First-principles data

Boltzmann equation in PBEsol run on rocksalt PbS, temperature: 300 finished: mean relative phonon linewidth at 300 K (BTE, PBEsol) = 10.01 %